{"formula": "Ba0.5Pb0.5TiO3/CaSnO3 heterojunction, (001) orientation, at the in-plane lattice constant of NaNbO3", "xc": "a dielectric-dependent hybrid with spin–orbit coupling", "valence band step from CaSnO3 to Ba0.5Pb0.5TiO3 [eV]": 1.921, "computed band gap of Ba0.5Pb0.5TiO3 [eV]": 2.420, "computed band gap of CaSnO3 [eV]": 5.270}
{"formula": "triclinic C6H12O14P2Zn", "sg": "P-1", "xc": "r2SCAN+rVV10", "K_0 [GPa]": 29}